First-principles data

AgAl6 (space group C2/m) (on the lattice of CuAl6) was studied in HSE06, where its electronic density of states near the Fermi level (within about 0.2 eV) equals 0.333 states/eV per atom.